Simulation summary

Compound & Space group & Case & Theory & Mean surface energy [J/m²] & Mean tensile surface stress averaged over directions [N/m] \\
\hline
RhFeSr$_{3}$O$_{7}$ (001) surface & I4mm & O-terminated, with Sr beneath & r2SCAN & 0.67 & 1.2 \\